Calculated properties

r2SCAN+rVV10, harmonic gives tetragonal InBaLiSb$_2$ (I-4m2) (element: Ba) an RMS displacement of Ba along one axis at 298 K (r2SCAN) of 0.140 angstrom.